Simulation summary

formula, space group, method, result
Hf4PdN2, Cmcm, DFT-r2SCAN, n(Hf 5d) per atom summed over filled states 2.7; centre of gravity of the occupied Hf 5d states with respect to the Fermi energy -2.84 eV; n(Pd 4d) per atom summed over filled states 9.1; centre of gravity of the occupied Pd 4d states with respect to the Fermi energy -4.21 eV; n(N 2p) per atom summed over filled states 4.1; centre of gravity of the occupied N 2p states with respect to the Fermi energy -5.28 eV
C24H24O2S6, #2, r²SCAN+rVV10, n(S 3p) per atom summed over filled states 3.8; occupied S 3p band center relative to the valence band maximum -4.32 eV